| crystal | symmetry | theory | volume of the conventional unit cell [Å³] | number of atoms in the cell |
|---|---|---|---|---|
| Ba2HgSOBr2 | Cm, No. 8 | PBEsol | 418.8 | 14 |